MoOs$_3$ (Pm$\bar{3}$m) | DFT (r2SCAN) | density ρ: 19.20 g/cm3 | E$_{hull}$ (compound itself excluded from the hull): 90 meV/atom | E$_{coh}$: 7.46 eV atom⁻¹ | total density of states (TDOS) at E$_F$: 0.75 per eV per atom
Nb$_2$O$_8$SnZn (P2) | DFT (r2SCAN) | density ρ: 6.01 g/cm3 | E$_{coh}$: 5.80 eV atom⁻¹
BaGe$_2$Sn$_2$ (I4/mmm) | DFT (r2SCAN) (remark: elastically unstable) | density ρ: 6.04 g/cm3
a-Co$_{72}$B$_{28}$ | DFT (r2SCAN) (remark: a learned potential made the glass) | density ρ: 8.157 g/cm3 | CN_avg: 12.075 | average nearest-neighbor bond length: 2.365 Å | energy of formation ΔE$_f$: -0.003 eV atom⁻¹
rock-salt NaF (Fm-3m), +0.8% biaxial strain in the (001) plane | DFT-PBEsol | density ρ: 2.778 g/cm3 | mean nearest-neighbour distance: 2.306 Å | shortest F–neighbor distance in the first coordination shell: 2.306 Å | d$_{max}$ from F to its first coordination shell: 2.333 Å | strain perpendicular to the (001) plane: -0.329 %; vs experiment: unstrained NaF (villiaumite, cubic, Fm-3m): density 2.79 g/cm³
melt-quenched amorphous 33.1Ta$_2$O$_5$·49.6WO$_3$·17.3Nb$_2$O$_5$ | r²SCAN+rVV10 (remark: a learned potential made the glass) | density ρ: 5.674 g/cm3 | modulus of elasticity in tension: 61.180 GPa | mean cationic coordination number ⟨CN⟩: 5.451 | average nearest-neighbor bond length: 1.922 Å | energy of formation ΔE$_f$: -2.670 eV atom⁻¹
BaBiCuF$_7$ (P2/c) | DFT (r2SCAN) | density ρ: 6.20 g/cm3 | E$_{hull}$ (compound itself excluded from the hull): 10 meV/atom | E$_{coh}$: 4.31 eV atom⁻¹
Nd3InS6 (Pnnm) | DFT (r2SCAN) | density ρ: 5.32 g/cm3
V2P2O7 (C2/c) | DFT (r2SCAN) | density ρ: 3.75 g/cm3 | E$_{hull}$ (compound itself excluded from the hull): 72 meV/atom | E$_{coh}$: 5.68 eV atom⁻¹
NiPtTa (C2/m), m/n superlattice, m = 2, n = 2 | DFT (r2SCAN) | density ρ: 16.30 g/cm3 | mean nearest-neighbour distance: 2.584 Å | unit cell dimension a: 4.695 Å | length of lattice vector b: 8.242 Å | lattice constant c: 9.155 Å | interaxial angle β in the conventional cell: 90.29 deg
La$_2$NiSrTe$_5$ (P2$_1$/m) | DFT (r2SCAN) | density ρ: 6.00 g/cm3 | E$_{hull}$ (compound itself excluded from the hull): 71 meV/atom | E$_{coh}$: 4.33 eV atom⁻¹ | total density of states (TDOS) at E$_F$: 0.17 per eV per atom
Cu$_6$Th$_5$ (Cmmm) | DFT (r2SCAN) | density ρ: 10.70 g/cm3 | E$_{hull}$ (compound itself excluded from the hull): 16 meV/atom | E$_{coh}$: 4.96 eV atom⁻¹ | total density of states (TDOS) at E$_F$: 0.86 per eV per atom
O$_8$Zn$_2$Zr$_3$ (C2/m) | DFT (r2SCAN) | density ρ: 5.320 g/cm3 | mean nearest-neighbour distance: 2.040 Å | unit cell dimension a: 9.747 Å | length of lattice vector b: 6.275 Å | lattice constant c: 5.506 Å | interaxial angle β in the conventional cell: 99.25 deg
Cs2LiRh2ZnAs2Se2 (P-4m2) | DFT (r2SCAN) | density ρ: 5.71 g/cm3 | E$_{hull}$ (compound itself excluded from the hull): 8 meV/atom | E$_{coh}$: 3.60 eV atom⁻¹ | total density of states (TDOS) at E$_F$: 0.16 per eV per atom
melt-quenched amorphous 79TiO$_2$·21ZnO | r²SCAN+rVV10 (remark: a learned potential made the glass) | density ρ: 4.206 g/cm3 | modulus of elasticity in tension: 120.471 GPa | mean cationic coordination number ⟨CN⟩: 5.390 | average nearest-neighbor bond length: 1.949 Å | energy of formation ΔE$_f$: -3.042 eV atom⁻¹
melt-quenched amorphous (SnO$_2$)$_{0.77}$(ZrO$_2$)$_{0.23}$ | r²SCAN+rVV10 (remark: a learned potential made the glass) | density ρ: 6.24 g/cm3
OSnZn (R3m) | r²SCAN+rVV10 | density ρ: 6.65 g/cm3 | E$_{hull}$ (compound itself excluded from the hull): 243 meV/atom | E$_{coh}$: 3.53 eV atom⁻¹ | total density of states (TDOS) at E$_F$: 0.19 per eV per atom
CrMnPt$_6$ (P4/mmm) | DFT (r2SCAN) | density ρ: 17.8 g/cm3
monoclinic O$_3$W (P2$_1$/c) | r²SCAN+U | density ρ: 7.21 g/cm3 | E$_{hull}$ (compound itself excluded from the hull): -57 meV/atom; vs experiment: density 7.16 g/cm³
amorphous Al59Sr29Hf12 oxide | r²SCAN+rVV10 (remark: a learned potential made the glass) | density ρ: 4.393 g/cm3 | modulus of elasticity in tension: 103 GPa | mean cationic coordination number ⟨CN⟩: 5.24 | average nearest-neighbor bond length: 2.142 Å | energy of formation ΔE$_f$: -3.34 eV atom⁻¹
ClHg$_3$I$_2$P (Pm) | DFT (r2SCAN) | density ρ: 6.755 g/cm3 | mean nearest-neighbour distance: 2.598 Å | unit cell dimension a: 6.867 Å | length of lattice vector b: 4.528 Å | lattice constant c: 7.379 Å | interaxial angle β in the conventional cell: 98.97 deg
melt-quenched amorphous Ge$_{31}$Sb$_{23}$Te$_{21}$Se$_{25}$ | r²SCAN+rVV10 (remark: a learned potential made the glass) | density ρ: 5.394 g/cm3 | modulus of elasticity in tension: 28.625 GPa | CN_avg: 2.963 | average nearest-neighbor bond length: 2.658 Å | energy of formation ΔE$_f$: -0.026 eV atom⁻¹
BeC$_2$CaO$_6$ (Pc) | DFT (r2SCAN) | density ρ: 2.29 g/cm3 | E$_{hull}$ (compound itself excluded from the hull): 28 meV/atom | E$_{coh}$: 6.01 eV atom⁻¹
GeSe$_5$V$_2$ (Pm) | r²SCAN+rVV10 | density ρ: 5.28 g/cm3 | E$_{hull}$ (compound itself excluded from the hull): 37 meV/atom | E$_{coh}$: 4.14 eV atom⁻¹ | total density of states (TDOS) at E$_F$: 0.24 per eV per atom